compound & symmetry & method & remark & result \\
\hline
sodium calcium phosphide (NaCaP) & #189 & r2SCAN+rVV10 & - & net moment per formula unit 0.00 μB \\
titanium tin oxide (TiSnO₄) & #65 & HSE06 hybrid DFT & - & total magnetic moment 0.00 μB/formula unit \\
Fe₃Co₂Ni intermetallic & #164 & GGA-PBE & - & magnetic moment 12.17 μB/formula unit \\
BaZnMnO4 & Fmm2 & GGA-PBEsol & doubtful: it relaxed to a cell whose proportions differ from the given one's by over 8% & total magnetic moment per formula unit 0.00 μB \\
Na₂PO₃ & #162 & r2SCAN meta-GGA & - & magnetic moment per formula unit 0.00 μB \\
Ti₂CoNiPt₂Zn₂ & #115 & r2SCAN meta-GGA & - & total magnetic moment 0.00 μB per formula unit \\
RbV₂HTe₂ & #123 & r2SCAN meta-GGA & - & total spin moment 0.00 μB per formula unit \\
sodium iridium oxide (Na₄IrO₄) & #87 & revPBE & other calculations of this phase find no net moment & net magnetic moment 3.00 μB/formula unit \\
Hf₃Tc₂Pt intermetallic & #123 & r2SCAN meta-GGA & - & total magnetic moment per formula unit 0.00 μB \\
Ba₂RuC₁₈H₁₈Cl₆ & #147 & r2SCAN+rVV10 & - & total magnetic moment 0.00 μB per formula unit \\
Ge₇SiF₃₂ & #217 & optB86b-vdW & - & magnetic moment 0.00 μB/formula unit \\
silver antimony telluride & #160 & r2SCAN+rVV10 & - & net magnetic moment per formula unit 0.00 μB \\
beryllium antimonide (BeSb₂) & #141 & r2SCAN+rVV10 & - & net moment 0.00 μB per formula unit \\
MgNiIr5CdB2 & P2/m & HSE06 hybrid DFT & - & net magnetic moment 0.44 μB/formula unit \\
grattarolaite (Fe₃O₃(PO₄)) & #160 & r2SCAN meta-GGA & - & net magnetic moment 0.00 μB/formula unit \\
Na2FeN2 & Ibam & r2SCAN meta-GGA & - & net moment 0.00 μB per formula unit \\
Fe2IrRh3Pt3 & Cm & DFT-LDA & not the ground state & net moment 5.73 μB/formula unit \\
Ta₂NbMo₃Co₁₅Pt₃ & #1 & GGA-PBEsol & another spin order may be lower & net moment 5.33 μB per formula unit \\
Fe₂Pt₃Pd₃ intermetallic & #99 & GGA-PBEsol & another spin order may be lower & net moment 8.43 μB/formula unit \\
Ca2Si3O8 & P21/c & HSE06 hybrid DFT & - & total spin moment 0.00 μB per formula unit \\
TaWTi₂ intermetallic & #216 & GGA-PBEsol & doubtful & magnetic moment 0.25 μB/formula unit \\
rubidium mercury tin telluride (Rb₂HgSnTe₄) & #121 & r2SCAN meta-GGA & - & magnetic moment 0.00 μB/formula unit \\
C15 PuNi2 & Fd-3m & DFT-LDA & other calculations of this phase find no net moment & total spin moment per formula unit 4.99 μB \\
NbCo₅ intermetallic & #65 & HSE06 hybrid DFT & - & total spin moment 6.99 μB per formula unit \\
Sr2Rh3Zn & R-3m & r2SCAN meta-GGA & - & magnetic moment 0.00 μB per formula unit \\
KNa2S & P-3m1 & r2SCAN meta-GGA & - & total spin moment 0.00 μB per formula unit \\
tantalum cobalt nickel boride (Ta₃Co₂NiB) & #227 & GGA-PBE & - & net moment per formula unit 0.00 μB \\
potassium nickel sulfide (K₂NiS₂) & #72 & r2SCAN+rVV10 & - & net magnetic moment per formula unit 0.00 μB \\
titanium tin oxide (Ti₂SnO₅) & #61 & r2SCAN+rVV10 & - & net magnetic moment 0.00 μB per formula unit \\
ScTi₃ intermetallic & #63 & r2SCAN meta-GGA & - & total spin moment 0.00 μB per formula unit \\
FePd & R-3m & r2SCAN meta-GGA & - & net magnetic moment per formula unit 3.36 μB \\
gallium tin oxide (Ga₄SnO₇) & #31 & r2SCAN meta-GGA & - & net magnetic moment per formula unit 0.00 μB \\